Simulation summary

formula & space group & method & remark & result \\
\hline
Na₂Nd₂PtO₆ & #5 & DFT (r2SCAN) & - & cell volume V 570.7 Å³; number of formula units Z 4 \\
Al3Ni2 & R-3m & DFT (r2SCAN) & - & unit cell volume (hexagonal axes) 199.1 Å³; number of atoms in the cell 15 \\
La₂C & #166 & DFT-PBE & - & volume of the conventional unit cell (hexagonal axes) 251.6 Å³; number of atoms in the cell 9; volume per atom 27.95 Å³ \\
SrIrGa & #74 & DFT (r2SCAN) & - & unit-cell volume 237.1 Å³; number of formula units Z 4 \\
Heusler Co₂MnSb & #225 & DFT (r2SCAN) & - & volume of the conventional unit cell (16 atoms) 213.2 Å³ \\
Bi2CrNiO6 & P4mm & SevenNet-0 (machine-learned potential) & - & unit cell volume (10 atoms) 128.9 Å³ \\
NaLiTa₂O₆ & #155 & SevenNet-l3i5 (machine-learned potential) & - & conventional cell volume (hexagonal axes) 348.8 Å³; number of formula units Z 3 \\
InAlP2 & P-4m2 & RPBE & - & unit cell volume 96.46 Å³; number of formula units Z 1; volume per atom 24.12 Å³ \\
L12 Pt₃Zn & - & DFT (r2SCAN) & - & volume of the unit cell 59.29 Å³; number of atoms in the cell 4 \\
Mo & #194 & spline MEAM (force field) & - & volume of the conventional unit cell (2 atoms) 30.59 Å³ \\
CdZnTe₂ & #160 & HISS & - & unit cell volume (hexagonal axes) 757.5 Å³; number of atoms in the cell 24 \\
TlLuSI₂ & #62 & DFT-PBE & - & cell volume V (20 atoms) 714.6 Å³ \\
VCoRuIr & #47 & DFT (r2SCAN) & - & unit-cell volume 51.12 Å³; number of formula units Z 1 \\
TaNbReB & #38 & DFT (r2SCAN) & - & unit-cell volume 221.0 Å³; number of formula units Z 4; volume per atom 13.81 Å³ \\
Ag₂Zn₂AlGaSe₆ & #1 & DFT (r2SCAN) & - & conventional cell volume (12 atoms) 289.1 Å³ \\
Mo₄BSi & #124 & r2SCAN+SOC & - & volume of the conventional unit cell 159.2 Å³; number of formula units Z 2; volume per atom 13.26 Å³ \\
NbZn₂Al & #123 & PET-OMAD-S (machine-learned potential) & - & unit cell volume 59.23 Å³; number of formula units Z 1 \\
FeB-type YNi & - & DFT-PBEsol & - & unit-cell volume 154.5 Å³; number of formula units Z 4 \\
Ta₂NbAsP₂ & #38 & DFT (r2SCAN) & - & cell volume (Z = 2) 196.6 Å³ \\
C₈O₄S₂ & #58 & r2SCAN+D3(BJ) & doubtful & volume of the conventional unit cell (28 atoms) 395.2 Å³ \\
AgPO₃ & #14 & r2SCAN+rVV10 & - & cell volume V (40 atoms) 514.0 Å³ \\
K₃AgCr₂O₈ & #164 & DFT-PBEsol & - & unit cell volume 217.9 Å³; number of formula units Z 1 \\
CaCdO2 & P4/mmm & MACE-MPA-0 (machine-learned potential) & - & conventional cell volume 55.23 Å³; number of formula units Z 1 \\
Ba₂HfTaO₆ & #123 & PET-MAD-S 1.6 (machine-learned potential) & - & volume of the unit cell 141.2 Å³; number of formula units Z 1 \\
Hf₂TaNbC₄ & #44 & DFT-PBE & - & cell volume V (32 atoms) 378.6 Å³ \\
V₂PdSi₂ & #71 & HSE03 & - & volume of the conventional unit cell (10 atoms) 135.5 Å³ \\
YTiF₆ & #225 & DFT (r2SCAN) & - & volume of the unit cell (Z = 4) 568.4 Å³ \\
BaRh₂Ga₅ & #12 & DFT-PBEsol & - & unit cell volume 303.5 Å³; number of formula units Z 2; volume per atom 18.97 Å³ \\
Na₂Am(CO₃)(PO₄) & #11 & DFT (r2SCAN) & - & cell volume V 338.2 Å³; number of formula units Z 2 \\
Cr₄ZrSe₈ & #164 & SevenNet-l3i5 (machine-learned potential) & - & conventional cell volume (13 atoms) 276.2 Å³ \\
Sn₇Ge₆PbSi₂ & #6 & DFT-PBEsol & - & cell volume V (16 atoms) 454.5 Å³ \\
TiOS & #11 & r2SCAN+rVV10 & - & unit cell volume 98.70 Å³; number of atoms in the cell 6 \\